| Formula | Space group | Method | Result |
|---|---|---|---|
| orthorhombic Sn2Ge3Si3 | Cmm2 | HSE06 | unit cell volume 391.9 Å³; number of formula units Z 2; volume per atom 24.49 Å³ |
| FeB-type zirconium monosilicide | - | r2SCAN | unit cell volume (8 atoms) 141.3 Å³; volume per atom 17.66 Å³ |
| tetragonal intermetallic TiTaAl2 | P4/mmm | PET-MAD-S 1.6 (machine-learned potential) | volume of the unit cell 65.28 Å³; number of atoms in the cell 4 |
| tetragonal In2WOF5 | I4mm | r2SCAN | volume of the unit cell (Z = 2) 332.8 Å³; volume per atom 18.49 Å³ |
| rhombohedral magnesium cadmium zinc sulfide (MgCd2ZnS4) | R3m | WC | unit cell volume (hexagonal axes, 24 atoms) 554.7 Å³ |
| orthorhombic Hg2Cd2SeTe3 | Amm2 | PBEsol | volume of the conventional unit cell 528.5 Å³; number of formula units Z 2; volume per atom 33.03 Å³ |
| rhombohedral In3B2As4Sb | R3m | PET-MAD-S 1.6 (machine-learned potential) | cell volume V (hexagonal axes) 695.1 Å³; number of formula units Z 3; volume per atom 23.17 Å³ |
| tetragonal intermetallic Au2Ga3Al | P-4m2 | r2SCAN | unit-cell volume (6 atoms) 111.4 Å³ |
| beta-tin Si | I41/amd | PBE | volume of the unit cell 61.40 Å³; number of atoms in the cell 4 |
| trigonal radium cadmium phosphide (RaCd2P2) | P-3m1 | HSE06 | unit cell volume (5 atoms) 133.5 Å³ |
| fergusonite YNbO4 | C2/c | vdW-DF-cx | conventional cell volume (Z = 4) 292.7 Å³ |
| rhombohedral Ga5N3As2 | R3m | PBEsol | cell volume V (hexagonal axes) 461.9 Å³; number of formula units Z 3 |